First-principles data

linear response in r2SCAN run on Ag3S4Si (Pmn21), spin-orbit: if heavy finished: electron-phonon coupling λ = 0.83